First-principles data

TiCaSi2O7 (C2, monoclinic); r²SCAN; largest longitudinal e 1.65 C/m²; largest longitudinal d 12.7 pC/N; largest shear d 38.6 pC/N; size of hydrostatic d 2.4 pC/N; largest longitudinal g 75.5 mV m/N; largest thickness coupling k2 8.7 %
NaGdCoWO6 (P21); r2SCAN+U and HSE06; largest longitudinal e 0.74 C/m²; largest longitudinal d 3.3 pC/N; largest shear d 7.1 pC/N; size of hydrostatic d 4.1 pC/N; largest longitudinal g 21.7 mV m/N; largest thickness coupling k2 1.5 %